Computed values

| Compound | Symmetry | System | Method | Result |
|---|---|---|---|---|
| antimony selenoiodide | Pnma | structure relaxed with r2SCAN+rVV10 | G₀W₀@PBE | calculated minimum vertical gap between the valence and conduction bands 2.09 eV |
| Li3EuMnN3 | R-3 | - | HSE06 | calculated minimum vertical gap between the valence and conduction bands 1.15 eV |
| Ag3SbTe3 | R-3 | - | HSE06 | calculated minimum vertical gap between the valence and conduction bands 1.14 eV |
| Nb2OsPtSn2 | I-42d | - | HSE06 | calculated minimum vertical gap between the valence and conduction bands 1.25 eV; calculated energy gap including spin-orbit interaction 1.00 eV; calculated min. direct gap (incl. SOC) 1.23 eV |
| Cs2PaNp3O12 | P-1 | - | r2SCAN+U | calculated minimum vertical gap between the valence and conduction bands 1.89 eV; calculated energy gap including spin-orbit interaction 1.44 eV |
| MgVF4 | Cmmm | - | r2SCAN+U | calculated minimum vertical gap between the valence and conduction bands 3.05 eV |
| half-Heusler HfPdSn | F-43m | - | B3LYP | calculated minimum vertical gap between the valence and conduction bands 2.13 eV |
| ScGaAl2O6 | C2/c | - | HSE06 | calculated minimum vertical gap between the valence and conduction bands 5.79 eV; calculated energy gap including spin-orbit interaction 5.64 eV |
| Ruddlesden-Popper Ba2ZrS4 | - | structure relaxed with r2SCAN+rVV10 | HLE17 | calculated minimum vertical gap between the valence and conduction bands 1.13 eV |
| KInP2S7 | C2 | - | HSE06 | calculated minimum vertical gap between the valence and conduction bands 3.20 eV; calculated energy gap including spin-orbit interaction 3.20 eV |
| chromium trifluoride | P4/mbm | - | HSE06 | calculated minimum vertical gap between the valence and conduction bands 5.07 eV |
| C16H16N4OS | P-1 | - | HSE06 | calculated minimum vertical gap between the valence and conduction bands 3.22 eV; calculated energy gap including spin-orbit interaction 3.18 eV |